Calculated properties

Q: What does r2SCAN+rVV10 give for BaAu2(SO4)2 (Ccce)?
A: The magnetic moment per formula unit is 0.00 μB.

Task: estimate the r2SCAN+rVV10 result for Cs₆Li₅AlAs₂Te₂S₂ (Pccm).
Answer: magnetic moment per formula unit 0.00 μB

Q: What does r2SCAN+U give for RbCr3O5 (C2/m)?
A: The magnetic moment per formula unit is 3.00 μB.

Task: estimate the r²SCAN result for LaCo (R3̄m).
Answer: magnetic moment per formula unit 0.00 μB

Task: estimate the rVV10 result for Fe₇Co₃PdNi₃ (P4mm) (remark: another spin order may be lower).
Answer: magnetic moment per formula unit 25.10 μB

Task: estimate the r2SCAN+rVV10 result for Cs₂Pd₉Pt₄Rh₂Te₃₀ (P3̄1m).
Answer: magnetic moment per formula unit 0.00 μB

Q: What does r²SCAN give for Cs₂Li₄ReO₆ (P3̄m1) (remark: another spin order may be lower)?
A: The magnetic moment per formula unit is 1.00 μB.

Task: estimate the optB88-vdW result for MnCu (P4/mmm).
Answer: magnetic moment per formula unit 0.00 μB